First-principles data

* BaAg2SnTeS3 in P1: HSE06 + spin-orbit coupling undoped thermopower S at 900 K with relaxation time inversely proportional to the DOS -46 μV K⁻¹
* ordered Hg0.5Cd0.5Te in Cm: HSE06 + spin-orbit coupling undoped thermopower S at 300 K with relaxation time inversely proportional to the DOS -736 μV K⁻¹, undoped thermopower S at 600 K with relaxation time inversely proportional to the DOS -354 μV K⁻¹, undoped thermopower S at 900 K with relaxation time inversely proportional to the DOS -231 μV K⁻¹
* pyrite-type palladium dinitride: HSE06 + spin-orbit coupling undoped thermopower S at 600 K with relaxation time inversely proportional to the DOS -73 μV K⁻¹, undoped thermopower S at 900 K with relaxation time inversely proportional to the DOS -63 μV K⁻¹
* TbIr3B2 in P6/mmm: hybrid DFT (HSE06) undoped thermopower S at 300 K with relaxation time inversely proportional to the DOS -7 μV K⁻¹, undoped thermopower S at 600 K with relaxation time inversely proportional to the DOS -12 μV K⁻¹, undoped thermopower S at 900 K with relaxation time inversely proportional to the DOS -15 μV K⁻¹